DFT results

We ran DFT-PBE on Cr2Cu9Sb3 [Pm] and found that its volume of the unit cell is 208.3 Å³ and its number of atoms in the cell is 14.

When Mg2Ge2PSb2As [C2] is calculated with DFT-r2SCAN, the unit cell volume (16 atoms) is 432.6 Å³.

When SrPdIn [P-62m] is calculated with DFT-HSE06, the cell volume V (Z = 3) is 226.6 Å³.

We ran r2SCAN+U+rVV10 on K2NiCoCl6 [P4/mmm] and found that its unit cell volume (Z = 1) is 224.8 Å³.

We ran DFT-PBE on chromium(III) sulphate [R-3] and found that its volume of the conventional unit cell (hexagonal axes, 102 atoms) is 1311 Å³.

We ran mBEEF on CdZrN2 [I41/amd] and found that its cell volume V (16 atoms) is 208.1 Å³.

We ran DFT-HSE06 on MgHfTa2O8 [C2/c] and found that its unit cell volume (Z = 4) is 552.5 Å³.

We ran PET-OMat-S (machine-learned potential) on zinc silicon nitride [P3m1] and found that its conventional cell volume (Z = 1) is 43.10 Å³.

When V5W11 [P4/mmm] is calculated with DFT-r2SCAN, the volume of the conventional unit cell (16 atoms) is 240.3 Å³.

We ran DFT-PBEsol on Hf4TaC5 [R-3m] and found that its unit cell volume (hexagonal axes, Z = 3) is 357.8 Å³.

We ran HISS on HfTaSb2 [P21] and found that its unit cell volume is 164.1 Å³, its number of atoms in the cell is 8 and its volume per atom is 20.51 Å³.

When sodium metaantimonite [C2/c] is calculated with DFT-HSE06 (remark: doubtful: it relaxed to a cell whose proportions differ from the given one's by over 8%), the cell volume V is 256.7 Å³ and the number of formula units Z is 4.

We ran DFT-PBEsol on In2Si7 [P-31m] and found that its unit cell volume (Z = 1) is 157.3 Å³.

When Li4Hg2O3 [C2/m] is calculated with DFT-r2SCAN, the cell volume is 239.0 Å³, the number of formula units Z is 2 and the volume per atom is 13.28 Å³.

When Ca4In4SbAs3 [R3m] is calculated with PET-OMAD-S (machine-learned potential), the volume of the unit cell (hexagonal axes) is 992.7 Å³ and the number of formula units Z is 3.

When AgPdF4 [P21/c] is calculated with DFT-r2SCAN, the cell volume is 162.0 Å³ and the number of formula units Z is 2.

We ran DFT-PBEsol on Ag2PdO2 [Immm] and found that its conventional cell volume is 133.2 Å³, its number of atoms in the cell is 10 and its volume per atom is 13.32 Å³.

We ran PET-OMat-S (machine-learned potential) on NbIr3 [Pm-3m] and found that its cell volume is 60.65 Å³ and its number of atoms in the cell is 4.

We ran r2SCAN+rVV10 on CsTlTiSe3 [C2/m] and found that its unit cell volume is 817.9 Å³, its number of atoms in the cell is 24 and its volume per atom is 34.08 Å³.

We ran DFT-r2SCAN on Al2CS [C222] and found that its cell volume (24 atoms) is 364.8 Å³.

When Hf2ZrN2 [R-3m] is calculated with DFT-PBEsol, the unit-cell volume (hexagonal axes, Z = 3) is 207.0 Å³.

We ran GFN1-xTB (tight binding) on ordered Ga0.75Al0.25P [I-42m] and found that its cell volume is 355.3 Å³ and its number of atoms in the cell is 16.

We ran DFT-HSE06 on HfSiO4 [I41/amd] and found that its unit cell volume (Z = 4) is 255.9 Å³.

When AgCu2AuSn2 [I4mm] is calculated with PET-OMAD-S (machine-learned potential), the conventional cell volume (Z = 2) is 212.1 Å³.